First-principles data

| Crystal | Space group | Functional | Result |
|---|---|---|---|
| ScTiCoNi | F4̄3m | r²SCAN | cell volume 232.5 Å³; number of atoms in the cell 16 |
| CsNaLiF3 | I4mm | r²SCAN | cell volume 183.8 Å³; number of atoms in the cell 12; volume per atom 15.32 Å³ |